* HgGa2SeS3 (P1): r2SCAN meta-GGA E_hull 3 meV/atom, cohesive energy per atom 3.16 eV per atom, mass per unit volume 5.16 g cm⁻³, formation energy with SOC -0.661 eV per atom